AMSET without the carriers' screening of phonons (r2SCAN's bands fitted to HSE06's, with spin-orbit coupling) gives aluminum antimonide (F-43m) a Seebeck coefficient calculated with AMSET at 900 K and an electron concentration of 10¹⁹ cm⁻³ of -482 uV/K, an electron POP scattering rate at 900 K (undoped crystal) of 37.1 per ps, a polar optical phonon (POP) fraction of intrinsic electron scattering at 900 K of 58 % and an electrical conductivity σ calculated with AMSET for 10¹⁹ cm⁻³ electron doping at 900 K of 88 S/cm.